Computed values

1. tetragonal CaScAu2 intermetallic in P4/mmm, no. 123: r2SCAN meta-GGA quadrupole coupling size (Sc) 7.92 MHz, highest NQR line (Sc) 1.70 MHz
2. triclinic C6H9ClCuN2O4 in P-1, no. 2: r2SCAN+rVV10 quadrupole coupling size (Cl) 23.9 MHz, highest NQR line (Cl) 12.7 MHz
3. tetragonal TmNi2B2C in I4/mmm, no. 139: r2SCAN meta-GGA quadrupole coupling size (B) 1.30 MHz, highest NQR line (B) 0.649 MHz, field gradient Vzz (C) -1.75 ×10²¹ V/m², field gradient's asymmetry (C) 0.00
4. tetragonal ScTaAg intermetallic in P4/nmm, no. 129: r2SCAN meta-GGA quadrupole coupling size (Ta) 1506 MHz, highest NQR line (Ta) 323 MHz, field gradient Vzz (Ag) -5.82 ×10²¹ V/m², field gradient's asymmetry (Ag) 0.00
5. CsRbCdH4 in Cmcm: r2SCAN meta-GGA quadrupole coupling size (Rb) 4.38 MHz, highest NQR line (Rb) 2.45 MHz, field gradient Vzz (Cd) -1.53 ×10²¹ V/m², field gradient's asymmetry (Cd) 0.88
6. orthorhombic SrMnIn4 intermetallic in Cmcm, no. 63: r2SCAN meta-GGA quadrupole coupling size (Mn) 11.2 MHz, highest NQR line (Mn) 3.11 MHz
7. RbBiP2S6 in P21: r2SCAN+rVV10 quadrupole coupling size (Bi) 105 MHz, highest NQR line (Bi) 16.2 MHz
8. CoZn in Pmma: r2SCAN meta-GGA quadrupole coupling size (Zn) 6.29 MHz, highest NQR line (Zn) 1.69 MHz
9. tetragonal Sr4AsS2Cl in I4/mmm, no. 139: r2SCAN+rVV10 quadrupole coupling size (S) 0.645 MHz, highest NQR line (S) 0.322 MHz, field gradient Vzz (Cl) 0.46 ×10²¹ V/m², field gradient's asymmetry (Cl) 0.00, quadrupole coupling size (Cl) 0.910 MHz, highest NQR line (Cl) 0.455 MHz
10. rhombohedral rubidium lithium gallium chloride (RbLiGa2Cl8) in R-3, no. 148: r2SCAN+rVV10 quadrupole coupling size (Li) 0.0089 MHz, highest NQR line (Li) 0.0044 MHz, field gradient Vzz (Ga) 0.151 ×10²¹ V/m², field gradient's asymmetry (Ga) 0.00, quadrupole coupling size (Ga) 0.626 MHz, highest NQR line (Ga) 0.313 MHz
11. RbLiThTe3 in Cmcm: r2SCAN+rVV10 quadrupole coupling size (Li) 0.035 MHz, highest NQR line (Li) 0.019 MHz, field gradient Vzz (Th) -7.45 ×10²¹ V/m², field gradient's asymmetry (Th) 0.96, quadrupole coupling size (Th) 560 MHz, highest NQR line (Th) 149 MHz
12. tetragonal Ca2Pd4GeP3 in P-4m2, no. 115: r2SCAN meta-GGA quadrupole coupling size (Ge) 59.2 MHz, highest NQR line (Ge) 9.86 MHz